[DFT (PBE)] rhombohedral yttrium gallium oxide (YGaO3) in R-3c: cell volume V (hexagonal axes) = 340.9 Å³, number of atoms in the cell = 30
[r2SCAN+U] tetragonal barium nickel oxide (BaNiO2) in I-42d: cell volume = 245.9 Å³, number of atoms in the cell = 16, volume per atom = 15.37 Å³
[r2SCAN+rVV10] orthorhombic LiYZrON2 in Imm2: unit cell volume (Z = 2) = 151.9 Å³, volume per atom = 12.66 Å³
[DFT (PBEsol)] tetragonal hafnium zirconium oxide (Hf2Zr2O) in P4/mmm: unit cell volume = 89.45 Å³, number of formula units Z = 1
[DFT-LDA] ScInN2 in R-3m: unit cell volume (hexagonal axes) = 139.1 Å³, number of formula units Z = 3, volume per atom = 11.59 Å³
[r2SCAN meta-GGA] cubic intermetallic Zr2TcTl in Fm-3m: volume of the unit cell = 321.3 Å³, number of atoms in the cell = 16
[HSE06 hybrid DFT] orthorhombic W2SiC in Imm2: cell volume V (Z = 2) = 100.9 Å³
[HSEsol] orthorhombic intermetallic MoPd2Ir in Cmcm: cell volume (Z = 4) = 227.4 Å³
[r2SCAN meta-GGA] rhombohedral Mg5SSeTe3 in R3m: unit cell volume (hexagonal axes) = 892.1 Å³, number of formula units Z = 3
[DFT-LDA] tetragonal ordered SrHf0.5Ti0.5O3 in P4/mmm: cell volume V = 125.3 Å³, number of atoms in the cell = 10
[r2SCAN+U] hexagonal silver titanate in P63cm: volume of the conventional unit cell = 321.4 Å³, number of formula units Z = 4
[r2SCANh] triclinic Ca2(SO3)(SO4) in P-1: conventional cell volume = 277.4 Å³, number of formula units Z = 2